Task: estimate the RPBE result for a PtGeS(010) slab in No. 29.
Answer: RPBE-calculated carbon adsorption energy ΔE_C* 4.01 eV

Q: What does RPBE give for a Dy3Cu2Ga3(010) slab in No. 63?
A: The RPBE-calculated carbon adsorption energy ΔE_C* is 1.86 eV.